Simulation summary

[r2SCAN+rVV10] Cs3Re2OCl10 (space group I4/mmm): bulk over shear modulus = 2.10, longitudinal sound speed = 2.72 km/s, transverse sound speed = 1.47 km/s, mean sound speed = 1.64 km/s, Debye temperature = 158 K, minimum lattice thermal conductivity = 0.33 W/(m K)
[DFT-r2SCAN] MnPd3Pt4 (space group No. 139) (remark: metallic, and in good metals electrons carry most of the heat): bulk over shear modulus = 3.00, longitudinal sound speed = 4.38 km/s, transverse sound speed = 2.10 km/s, mean sound speed = 2.37 km/s, Debye temperature = 286 K, minimum lattice thermal conductivity = 0.79 W/(m K)
[DFT-r2SCAN] LaCo2Al9 (space group No. 191) (remark: metallic, and in good metals electrons carry most of the heat): bulk over shear modulus = 1.68, longitudinal sound speed = 6.66 km/s, transverse sound speed = 3.84 km/s, mean sound speed = 4.26 km/s, Debye temperature = 493 K, minimum lattice thermal conductivity = 1.2 W/(m K)
[DFT-r2SCAN] Y4NiSn8 (space group No. 25) (remark: metallic, and in good metals electrons carry most of the heat): bulk over shear modulus = 1.67, longitudinal sound speed = 4.17 km/s, transverse sound speed = 2.41 km/s, mean sound speed = 2.67 km/s, Debye temperature = 272 K, minimum lattice thermal conductivity = 0.58 W/(m K)
[DFT-r2SCAN] CaY4S7 (space group No. 8): bulk over shear modulus = 2.08, longitudinal sound speed = 5.73 km/s, transverse sound speed = 3.10 km/s, mean sound speed = 3.46 km/s, Debye temperature = 361 K, minimum lattice thermal conductivity = 0.82 W/(m K)
[DFT-r2SCAN] La4Pt2In5 (space group P2/m) (remark: metallic, and in good metals electrons carry most of the heat): bulk over shear modulus = 2.43, longitudinal sound speed = 3.34 km/s, transverse sound speed = 1.72 km/s, mean sound speed = 1.93 km/s, Debye temperature = 190 K, minimum lattice thermal conductivity = 0.41 W/(m K)
[r2SCAN+rVV10] AgTaO(SeO3)2 (space group No. 63): bulk over shear modulus = 1.33, longitudinal sound speed = 4.14 km/s, transverse sound speed = 2.54 km/s, mean sound speed = 2.80 km/s, Debye temperature = 348 K, minimum lattice thermal conductivity = 0.89 W/(m K)
[DFT-r2SCAN] Ti4AuC2P (space group No. 187) (remark: metallic, and in good metals electrons carry most of the heat): bulk over shear modulus = 2.20, longitudinal sound speed = 6.44 km/s, transverse sound speed = 3.43 km/s, mean sound speed = 3.83 km/s, Debye temperature = 482 K, minimum lattice thermal conductivity = 1.3 W/(m K)
[DFT-r2SCAN] YSc2N3 (space group Immm): bulk over shear modulus = 1.32, longitudinal sound speed = 8.93 km/s, transverse sound speed = 5.48 km/s, mean sound speed = 6.05 km/s, Debye temperature = 776 K, minimum lattice thermal conductivity = 2.1 W/(m K)
[r2SCAN+rVV10] BaBiAuSe3 (space group No. 11): bulk over shear modulus = 2.00, longitudinal sound speed = 3.03 km/s, transverse sound speed = 1.66 km/s, mean sound speed = 1.85 km/s, Debye temperature = 181 K, minimum lattice thermal conductivity = 0.38 W/(m K)
[DFT-r2SCAN] BaAg2Al4 (space group No. 65) (remark: metallic, and in good metals electrons carry most of the heat): bulk over shear modulus = 3.03, longitudinal sound speed = 4.10 km/s, transverse sound speed = 1.96 km/s, mean sound speed = 2.21 km/s, Debye temperature = 237 K, minimum lattice thermal conductivity = 0.58 W/(m K)
[DFT-r2SCAN] BaInSn (space group No. 194) (remark: metallic, and in good metals electrons carry most of the heat): bulk over shear modulus = 1.58, longitudinal sound speed = 3.29 km/s, transverse sound speed = 1.93 km/s, mean sound speed = 2.14 km/s, Debye temperature = 195 K, minimum lattice thermal conductivity = 0.37 W/(m K)